Formula, Space group, Functional, Result
Ti4MoWP4, P4/m, LDA, unit cell volume 135.7 Å³; number of formula units Z 1
Ba2SrCd6N6, P-31m, N12, cell volume 259.2 Å³; number of atoms in the cell 15
SrZn3Si, I4mm, LAK, conventional cell volume (10 atoms) 199.9 Å³
ZnAl2B6, P6/mmm, HSE06, volume of the unit cell 77.70 Å³; number of formula units Z 1; volume per atom 8.633 Å³
MgIn, P4/mmm, r²SCAN, unit cell volume (Z = 1) 45.24 Å³
Cu3Ga3SiSe8, P-4, HSE06, volume of the conventional unit cell 341.5 Å³; number of formula units Z 1
ThNbN3, R3m, r²SCAN, unit cell volume (hexagonal axes) 207.0 Å³; number of formula units Z 3
InSe, Iba2, vdW-DF3-opt2, unit-cell volume 454.1 Å³; number of atoms in the cell 16
PdSe, P42/mmc, GGA-PBE, cell volume V (4 atoms) 90.64 Å³
GaSb3STe5, R3m, rVV10, cell volume (hexagonal axes) 929.6 Å³; number of atoms in the cell 30
LiMgRh8Zn2Ga4, I4/mmm, PET-OMAD-S (machine-learned potential), cell volume V (Z = 2) 422.4 Å³
pyrite-type ZnSe2, -, LDA, volume of the unit cell (Z = 4) 234.5 Å³
NaAuTe, Cmme, r²SCAN+rVV10, unit-cell volume 357.0 Å³; number of atoms in the cell 12; volume per atom 29.75 Å³
Li3Pd, Fm-3m, r²SCAN, unit-cell volume 231.5 Å³; number of formula units Z 4; volume per atom 14.47 Å³
Cs2Rb2HgO2, P3m1, r²SCAN, volume of the unit cell 225.6 Å³; number of atoms in the cell 7
CaH4O2Br2, C2/m, GGA-PBEsol, cell volume (18 atoms) 333.0 Å³
NaBaSb, P-62m, BEEF-vdW, volume of the conventional unit cell (Z = 3) 327.0 Å³; volume per atom 36.33 Å³
Sc2NiAl, Pmm2, optB86b-vdW, unit cell volume 70.03 Å³; number of formula units Z 1; volume per atom 17.51 Å³
Pt3Ge2, Cmcm, GGA-PBE, unit cell volume (20 atoms) 331.7 Å³; volume per atom 16.59 Å³
Cs2Pd2Pt, P-3m1, r²SCAN, cell volume V (5 atoms) 205.5 Å³
SmCoGe2, Cmcm, r²SCAN, unit cell volume 288.6 Å³; number of atoms in the cell 16
HfSiTe, P4/nmm, r²SCAN, cell volume 138.0 Å³; number of atoms in the cell 6; volume per atom 23.00 Å³
Sc35FeSb18P18, P3m1, r²SCAN, cell volume 1575 Å³; number of atoms in the cell 72
ReMoO6, Cmmm, r²SCAN, conventional cell volume (Z = 6) 703.3 Å³; volume per atom 14.65 Å³